According to r2SCAN, LaNiPt₂ (No. 166) has a mean Bader basin volume (La) of 19.6 Å³, a mean Bader basin volume (Ni) of 12.6 Å³ and a mean Bader basin volume (Pt) of 19.9 Å³.
According to r2SCAN, ThMgIr2H6 (R-3m) has a mean Bader basin volume (Th) of 19.2 Å³, a mean Bader basin volume (Mg) of 4.9 Å³, a mean Bader basin volume (Ir) of 20.8 Å³ and a mean Bader basin volume (H) of 5.0 Å³.